Computed values

Formula	Symmetry	Functional	300 K effective density of valence-band states N_V [per cm³]	VB1–VB2 splitting in the spin channel of the VBM [eV]	Energy distance to the opposite-spin VBM [eV]
GaAlVF6	P312	r2SCAN+U	1.5e+21	0.00	2.46
Ca₂O₆PuSc	P2₁/c	r2SCAN	4.3e+20	0.00	1.05
F₆ReTl	R-3m	r2SCAN	1e+21	0.01	2.73
As₂O₇VZn	P2₁/c	r2SCAN+U	6.2e+20	0.00	0.63
2H-cesium nickel fluoride	-	r2SCAN+U	1.1e+21	0.00	0.12
cobalt(II) iodate	P2₁	r2SCAN	6.9e+20	0.00	0.73
F₈HgLaNa₂	P-1	r2SCAN	7.4e+20	0.27	0.19
Fe₂KRbS₄	C2	r2SCAN+rVV10	6e+19	0.19	0.02
Cl₅CuNp	C2/c	r2SCAN+rVV10	3.3e+20	0.00	0.20
AlCr₅S₈	F-43m	r2SCAN	1.6e+21	0.00	1.48
Ca3Cu3(PO4)4	P21/c	r2SCAN	3.5e+20	0.00	0.36
CsGd(CO3)2	P-1	r2SCAN	1.4e+21	0.03	0.00